Within r2SCAN+rVV10, a random alloy of AgInTe0.75S1.25 (I-42d) is found to have a ΔE_f of -0.45 eV atom⁻¹.

Within HSE06, Sc5HfLi4 (P4/mmm) is found to have a ΔE_f of 0.19 eV atom⁻¹.

KCe2Br8 (P-1) was studied in r2SCAN+U, where its ΔE_f equals -1.96 eV atom⁻¹.

Within r2SCAN+rVV10, TaVSe3 (C2/m) is found to have a ΔE_f of -0.82 eV atom⁻¹.

Co3Si8 (Pm-3m) was studied in r2SCAN, where its ΔE_f equals -0.23 eV atom⁻¹.

SrLaN4 (C2) was studied in r2SCAN, where its ΔE_f equals -0.83 eV atom⁻¹.

Within r2SCAN+rVV10, Al2Te2Se (Imm2) is found to have a ΔE_f of -0.67 eV atom⁻¹.

Within r2SCAN, V2SiC (P63/mmc) is found to have a ΔE_f of -0.59 eV atom⁻¹.

Within vdW-DF-cx, CaZn7O8 (P3m1) (remark: doubtful: it includes the strain energy of another functional's geometry) is found to have a ΔE_f of -1.79 eV atom⁻¹.

Rb2TlKH4 (Cmmm) was studied in r2SCAN, where its ΔE_f equals -0.08 eV atom⁻¹.

Cs3Hg2Br7 (Cmmm) was studied in r2SCAN+rVV10, where its ΔE_f equals -1.32 eV atom⁻¹.

Within PBEsol, ZrCuSiAs (P4/nmm) is found to have a ΔE_f of -0.69 eV atom⁻¹.